Computed values

Calculations on KMg2Cd2As3 (P-4m2, #115) with DFT-PBEsol yield a density ρ of 4.44 g/cm3. Calculations on KGa2I3Br4 (P1, #1) with r²SCAN+rVV10 yield a density ρ of 4.04 g/cm3 and an E_coh of 2.74 eV/atom. Calculations on CaGeP2S6 (P21, #4) with DFT-r2SCAN yield a density ρ of 2.69 g/cm3, a ΔE vs. competing phases of 37 meV per atom and an E_coh of 3.79 eV/atom. With DFT-r2SCAN, we obtain for Zr2CoRu5B2 (P4/mbm, #127) a density ρ of 9.68 g/cm3, an E_coh of 6.53 eV/atom and a density of states at the Fermi level of 0.41 per eV per atom. Calculations on NiCuAl3 (P3m1, #156) with DFT-PBEsol yield a density ρ of 4.840 g/cm3, an avg. NN distance r_NN of 2.424 angstrom, a unit cell dimension a of 4.061 angstrom, a lattice parameter c of 4.881 angstrom and an average Ni-site bond length (11 nearest neighbors) of 2.544 angstrom. Experiment gives BeO (P63mc) a density of 3.01 g/cm³ (wurtzite, X-ray density) and a = 2.698, c = 4.379 Å (wurtzite). Calculations on wurtzite beryllium oxide with DFT-PBEsol yield a density ρ of 3.014 g/cm3, an avg. NN distance r_NN of 1.646 angstrom, a unit cell dimension a of 2.696 angstrom, a lattice parameter c of 4.378 angstrom and an average Be-site bond length (4 nearest neighbors) of 1.648 angstrom. Calculations on Pb4ZnTe5 (P3m1) with DFT-r2SCAN yield a density ρ of 7.37 g/cm3, a ΔE vs. competing phases of 38 meV per atom and an E_coh of 2.89 eV/atom. Calculations on ZnTiN2 (Pmc21) with DFT-r2SCAN yield a density ρ of 4.91 g/cm3 and an E_coh of 4.99 eV/atom. With DFT-r2SCAN, we obtain for V3MnB2 (Amm2, #38) a density ρ of 6.15 g/cm3, a ΔE vs. competing phases of 78 meV per atom, an E_coh of 5.55 eV/atom and a density of states at the Fermi level of 0.35 per eV per atom. With DFT-r2SCAN, we obtain for LiFeS2 (I-42d) a density ρ of 2.67 g/cm3, a ΔE vs. competing phases of -27 meV per atom and an E_coh of 3.99 eV/atom. Calculations on Na2NiH6 (Fm-3m) with DFT-r2SCAN yield a density ρ of 2.11 g/cm3, a ΔE vs. competing phases of -23 meV per atom and an E_coh of 2.56 eV/atom. Calculations on PrThAsTe (R3m, #160) with r²SCAN+rVV10 yield a density ρ of 8.03 g/cm3, a ΔE vs. competing phases of 22 meV per atom and a density of states at the Fermi level of 0.37 per eV per atom.